Task: estimate the r²SCAN result for Fe3NPt (space group Pm-3m).
Answer: unit cell volume (5 atoms) 57.16 Å³

Q: What does SevenNet-0 (machine-learned potential) give for FeGeSi (space group Ima2)?
A: The unit cell volume is 160.9 Å³ and the number of formula units Z is 4.

Task: estimate the r²SCAN+U result for Fe6O32Ti6Zn11 (space group R3).
Answer: unit cell volume (hexagonal axes, 165 atoms) 1798 Å³

Task: estimate the MS2 result for orthorhombic PdSe2 (space group Pbca).
Answer: unit cell volume (Z = 4) 274.7 Å³ and volume per atom 22.89 Å³

Task: estimate the DFT-LDA result for InN2Y (space group R-3m).
Answer: unit cell volume (hexagonal axes) 155.6 Å³ and number of atoms in the cell 12

Q: What does rigid-ion Morse (force field) give for GeO4Zr (space group Cmmm)?
A: The unit cell volume is 132.7 Å³ and the number of formula units Z is 2.

Q: What does r²SCAN give for CNb2S MAX phase (space group P6_3/mmc)?
A: The unit cell volume (Z = 2) is 110.5 Å³.

Q: What does HSE give for C2LiNiO6 (space group R-3)?
A: The unit cell volume (hexagonal axes, Z = 3) is 275.8 Å³.